Computed values

compound & symmetry & method & result \\
\hline
BaLa2Ir2H12Te & C2/m & r2SCAN meta-GGA & magnetic moment per atom 0.00 Bohr magnetons per atom \\
ordered Mg0.75Hg0.25S & P-43m & r2SCAN+D4 & atomic volume 23.1 Å^3/atom \\